Computed values

r2SCAN run on Ta₅AlGe₂ (I4/mcm) finished: total spin moment = 0.00 μB/formula unit
HSE06 run on fluorite EuF₂ (remark: in its own antiferromagnetic order) finished: net magnetic moment = 0.00 μB per formula unit